Calculated properties

crystal	symmetry	theory	result
Sn<sub>3</sub>S<sub>5</sub>Se	P3m1	PBE+D3(BJ)	cell volume (Z = 1) 206.3 Å³
MgCdZn<sub>3</sub>O<sub>5</sub>	R3m	DFT-PBEsol	cell volume (hexagonal axes) 377.0 Å³; number of formula units Z 3; volume per atom 12.57 Å³
Cu2HgPbTe4	I-42m	DFT-r2SCAN	cell volume 498.4 Å³; number of atoms in the cell 16; volume per atom 31.15 Å³
Mg<sub>2</sub>Cl<sub>3</sub>Br	Pmm2	DFT (LDA)	cell volume 149.6 Å³; number of formula units Z 1; volume per atom 24.94 Å³
Ti<sub>2</sub>RuAl	Immm	MS2	cell volume (8 atoms) 121.5 Å³; volume per atom 15.18 Å³
ScAg<sub>2</sub>In<sub>4</sub>	P4/mmm	DFT-r2SCAN	cell volume (7 atoms) 154.3 Å³
CdZn3O4	P3m1	PW91	cell volume 105.3 Å³; number of formula units Z 1
HfZrS<sub>2</sub>Te<sub>2</sub>	Pm	PBE+D3(BJ)	cell volume 151.3 Å³; number of formula units Z 1
WHfO<sub>4</sub>	P2/c	DFT-PBE	cell volume 143.2 Å³; number of formula units Z 2
Ca<sub>2</sub>AuC<sub>8</sub>	R-3m	DFT-r2SCAN	cell volume (hexagonal axes, 33 atoms) 468.9 Å³
Ca5ZnGa2	I4/mcm	DFT-r2SCAN	cell volume (32 atoms) 943.7 Å³; volume per atom 29.49 Å³
alpha-quartz GeO2	P3221	SevenNet-0 (machine-learned potential)	cell volume 128.9 Å³; number of formula units Z 3; volume per atom 14.32 Å³